Calculated properties

the sodium lithium cobalt oxide Na4Li2Co2O5 (#136) was studied in r2SCAN+U, where its magnetic moment per formula unit equals 0.00 μB.

Within r2SCAN+rVV10, Cs1 Se2 Te4 (#1) is found to have a net moment of 0.00 μB per formula unit.